Simulation summary

Within MACE-MPA-0 (machine-learned potential), a (100)-oriented surface of orthorhombic MnGaB (space group #65) (d_slab = 8.4 Å) is found to have a surface energy of 2.11 J/m2.
Within r²SCAN+rVV10, a (010)-oriented surface of monoclinic B2O3NH3 (space group #4) is found to have a surface energy of 0.17 J/m2.
The (111) surface of CaZn4Se5 (space group P213) was studied in r²SCAN+rVV10, where its surface energy equals 0.59 J/m2.
The (001) surface of NdPt (space group Pnma) (ending in NdPt over NdPt) was studied in r²SCAN, where its surface energy equals 1.12 J/m2.
The (11-1) surface of ScHf2Ge4VSe12 (space group C2) was studied in r²SCAN+rVV10, where its surface energy equals 0.34 J/m2.
Within r²SCAN, the (113) surface of ReRuOsB6 (space group Ama2) is found to have a surface energy of 2.99 J/m2.
The (20-21) surface of 4H-AlN (space group P63mc) was studied in r²SCAN (remark: may be polar), where its surface energy equals 3.11 J/m2.
Within Stillinger-Weber (force field), the (010) surface of Zn3Se2Te (space group Cc) (12.3 Å film) is found to have a surface energy of 0.83 J/m2.